Computed values

Within DFT-r2SCAN, tetragonal Ba3Gd2O7 (space group I4/mmm) is found to have a unit cell volume of 427.0 Å³ and a number of formula units Z of 2.
Within DFT-r2SCAN, Ba7O2(O2)5 (space group I4/mmm) is found to have a cell volume of 672.6 Å³ and a number of atoms in the cell of 38.